According to DFT-r2SCAN, Ti4TaZn5 [P4/mmm] has a volume per atom of 15.4 Å^3/atom. According to DFT-HSE06, Zn3TeSe2 [Cc] has a theoretical direct gap E_g^dir of 2.28 eV, a theoretical fundamental gap including spin–orbit effects of 2.09 eV and a theoretical min. direct gap (incl. SOC) of 2.09 eV. At the DFT-HSE06 level, beta-Al2TiO5 [Cmcm] shows a theoretical direct gap E_g^dir of 5.01 eV. At the DFT-r2SCAN level, Ta5Mn4Rh [P4/mmm] shows an average Bader volume of Ta of 14.4 Å^3, an average Bader volume of Mn of 13.6 Å^3 and an average Bader volume of Rh of 18.2 Å^3. At the DFT-r2SCAN level, LiAlAs2O7 [C2] shows a mean Bader effective charge Q_B of Li of 0.92 e, a mean Bader effective charge Q_B of Al of 2.62 e, a mean Bader effective charge Q_B of As of 2.90 e and a mean Bader effective charge Q_B of O of -1.33 e. At the r²SCAN+rVV10 level, C10H10O4 [P-1] shows an average Bader volume of C of 10.4 Å^3, an average Bader volume of H of 4.7 Å^3 and an average Bader volume of O of 17.0 Å^3. At the r²SCAN+rVV10 level, ordered La3AsSe0.5S1.5 [C2/m] shows an electric field gradient V_zz at As of 0.62 ×10²¹ V/m², an EFG asymmetry parameter η at the As site of 0.84, a modulus of the arsenic nuclear quadrupole coupling e²Qq/h of 4.66 MHz, a max. NQR freq. (As) of 2.60 MHz, an electric field gradient V_zz at Se of -1.46 ×10²¹ V/m² and an EFG asymmetry parameter η at the Se site of 0.62. According to DFT-r2SCAN, Y6RuGa2 [P-62m] has a C_abs/V of a small sphere in water (400–700 nm) of 16 μm²/μm³ and a C_abs/V of a small sphere in water (700–1350 nm) of 6.1 μm²/μm³. At the DFT-r2SCAN level, Zn23In2O26 [Amm2] shows a ΔH_f of -1.57 eV per atom. At the DFT-HSE06 level, CeInSiS4 [P-1] shows a theoretical band gap of 2.72 eV. At the r²SCAN+U ΔSCF, scaled to measurement level, KGdOF2 [Pnma] shows an estimated lowest 4f→5d absorption energy of Ce³⁺ of 2.85 eV. According to DFT-r2SCAN, B5PAsSb3 [R3m] has a lowest zone-center optical phonon frequency (negative if imaginary) of 72.59 cm^-1.